Calculated properties

Formula  Space group  Method  Result
BC8 Si  -  PET-OMat-S (machine-learned potential)  cell volume (16 atoms) 294.7 Å³
CuCoF₆  C2/m, no. 12  r²SCAN+U  cell volume (32 atoms) 380.2 Å³
Sc₄Cu₂ZnAl  R3̄m, no. 166  HISS  cell volume (hexagonal axes) 441.2 Å³; number of formula units Z 3; volume per atom 18.38 Å³
ZrRuF₈  C2/c, no. 15  r²SCAN+rVV10  cell volume (40 atoms) 556.4 Å³; volume per atom 13.91 Å³
rutile-type NiF₂  -  r²SCAN+U  cell volume (6 atoms) 66.84 Å³; volume per atom 11.14 Å³
YReNSeF₂  P1̄, no. 2  r²SCAN+rVV10  cell volume 791.0 Å³; number of atoms in the cell 48; volume per atom 16.48 Å³
BaHgSb₂  P4/nmm, no. 129  r2SCAN  cell volume 258.8 Å³; number of atoms in the cell 8; volume per atom 32.35 Å³
X2 phase Y₂SiO₅  -  r²SCAN+D3  cell volume 847.4 Å³; number of atoms in the cell 64
TiNbN₂  P4/mmm, no. 123  PET-MAD-S 1.6 (machine-learned potential)  cell volume 40.76 Å³; number of atoms in the cell 4; volume per atom 10.19 Å³
wurtzite-derived Mg₂SbN₃  -  r2SCAN  cell volume (24 atoms) 323.5 Å³
BaLu₂Zr  P6̄m2, no. 187  PET-MAD-S 1.6 (machine-learned potential)  cell volume 122.8 Å³; number of atoms in the cell 4
CuNiHfO₄  Pc, no. 7  r²SCAN+U  cell volume 758.1 Å³; number of formula units Z 10; volume per atom 10.83 Å³
SiSn  R3̄m, no. 166  optB88-vdW  cell volume (hexagonal axes) 338.9 Å³; number of atoms in the cell 12; volume per atom 28.24 Å³
Na6S5O  P3  WC  cell volume (12 atoms) 261.0 Å³; volume per atom 21.75 Å³
RuAg2Co3  P3m1  MACE-MPA-0 (machine-learned potential)  cell volume (6 atoms) 82.88 Å³
CuGaMoO₅  Pbca, no. 61  r2SCAN  cell volume 716.8 Å³; number of formula units Z 8; volume per atom 11.20 Å³